{"compound": "InMo3Te3 (indium molybdenum telluride)", "space_group": "P63/m, #176", "method": "r2SCAN+rVV10", "EFG asymmetry parameter η at the Te site": 0.98}